Computed values

At the HSE06 + SOC level, Au2P3 in No. 12 shows an intrinsic charge-carrier density (n_i, 300 K) of 8.8e+18 cm⁻³, an intrinsic charge-carrier density (n_i, 600 K) of 1.6e+19 cm⁻³ and an intrinsic charge-carrier density (n_i, 900 K) of 2.8e+19 cm⁻³.

At the r²SCAN + SOC level, Ag2MgSnS4 in No. 82 (remark: The undoped crystal's own electrons and holes change the coefficient by 10 μV/K or more up to 10¹⁸ per cm³ at 900 K, and the second set's often at heavier doping and lower temperature too. Those values hang on the gap, and on giving electrons and holes the same relaxation time. r2SCAN usually makes a gap too narrow. HSE06 gives these bands a gap of 1.94 eV) shows an intrinsic charge-carrier density (n_i, 900 K) of 2.9e+16 cm⁻³.